[r2SCAN meta-GGA] Ir4Ni5Pt [Amm2] (remark: doubtful): volume of the unit cell = 252.1 Å³, number of formula units Z = 2
[r2SCAN meta-GGA] Sr4ZnCdP2As2 [Pm]: volume of the unit cell = 289.4 Å³, number of formula units Z = 1
[WC] TiRhCu4 [F-43m]: volume of the unit cell = 297.6 Å³, number of atoms in the cell = 24
[r²SCAN+rVV10] VCr3 [Immm]: volume of the unit cell = 93.02 Å³, number of atoms in the cell = 8, volume per atom = 11.63 Å³
[vdW-DF-cx] SnNbGe2 [P-4m2]: volume of the unit cell = 111.0 Å³, number of atoms in the cell = 4
[PET-OMat-S (machine-learned potential)] HgS [R3m]: volume of the unit cell (hexagonal axes, 18 atoms) = 486.0 Å³
[r2SCAN meta-GGA] VRhSb [F-43m]: volume of the unit cell (Z = 4) = 221.3 Å³
[MS-PBEl] PdAuCu2In8 [I4/mmm]: volume of the unit cell (24 atoms) = 520.8 Å³
[SevenNet-l3i5 (machine-learned potential)] Ti2Ag [Fmmm]: volume of the unit cell = 208.7 Å³, number of formula units Z = 4, volume per atom = 17.39 Å³
[r2SCAN meta-GGA] Y5Ni6In11 [Cmmm]: volume of the unit cell (44 atoms) = 895.8 Å³, volume per atom = 20.36 Å³
[PET-OMat-S (machine-learned potential)] Ir2Ni2GeSi [P-6m2]: volume of the unit cell = 76.68 Å³, number of formula units Z = 1
[DFT (PBEsol)] TlCuSnTe3 [P21/m]: volume of the unit cell (Z = 2) = 346.6 Å³
[r2SCAN meta-GGA] TiCu3Ga4 [P4/mmm]: volume of the unit cell = 111.1 Å³, number of formula units Z = 1
[vdW-DF-cx] Ga2Se2S [R3m]: volume of the unit cell (hexagonal axes, 15 atoms) = 338.4 Å³, volume per atom = 22.56 Å³
[HISS+SOC] BaMg2N2 [P-3m1]: volume of the unit cell = 77.11 Å³, number of formula units Z = 1, volume per atom = 15.42 Å³
[HSE06 hybrid DFT] Cs2SiP2 [Ibam]: volume of the unit cell = 672.6 Å³, number of atoms in the cell = 20
[MACE-MPA-0 (machine-learned potential)] SbAsN2O2 [P1]: volume of the unit cell = 118.0 Å³, number of formula units Z = 1, volume per atom = 19.66 Å³
[r²SCAN+rVV10] perovskite GdScO3: volume of the unit cell = 248.0 Å³, number of atoms in the cell = 20, volume per atom = 12.40 Å³
[r2SCAN meta-GGA] LiRh2Si [Fm-3m]: volume of the unit cell = 189.4 Å³, number of formula units Z = 4
[DFT (PBEsol)] NbP [I41md]: volume of the unit cell (8 atoms) = 124.3 Å³
[r²SCAN+rVV10] Ti2CdBr4 [C2/m]: volume of the unit cell (14 atoms) = 388.0 Å³, volume per atom = 27.71 Å³
[CHGNet 0.3.0 (machine-learned potential)] ZnNi3O4 [Pm-3n]: volume of the unit cell (16 atoms) = 164.8 Å³, volume per atom = 10.30 Å³
[r²SCAN+rVV10] KTl2PdCl5 [P4/mmm]: volume of the unit cell = 256.9 Å³, number of atoms in the cell = 9
[DFT (PBEsol)] Nb [Im-3m]: volume of the unit cell (2 atoms) = 34.98 Å³, volume per atom = 17.49 Å³
[DFT (PBEsol)] BaCuSeF [P4/nmm]: volume of the unit cell = 157.1 Å³, number of atoms in the cell = 8, volume per atom = 19.63 Å³
[vdW-DF-cx] ZrSi [F-43m]: volume of the unit cell = 220.2 Å³, number of atoms in the cell = 8
[MACE-MPA-0 (machine-learned potential)] RuCoGaAl [P4mm]: volume of the unit cell (Z = 1) = 51.49 Å³
[r2SCAN meta-GGA] MgZnBiSbN4 [Pc]: volume of the unit cell (Z = 2) = 237.3 Å³
[r2SCAN meta-GGA] CsAgO2 [Cmcm]: volume of the unit cell = 386.9 Å³, number of atoms in the cell = 16
[r2SCAN meta-GGA] YScRu2Rh2 [Imm2]: volume of the unit cell (Z = 2) = 203.5 Å³
[HSE06 hybrid DFT] Cs2NaBiBr6 [Fm-3m]: volume of the unit cell (Z = 4) = 1538 Å³
[HSE06 hybrid DFT] Sr2CaMgZn2N4 [Amm2]: volume of the unit cell = 339.0 Å³, number of atoms in the cell = 20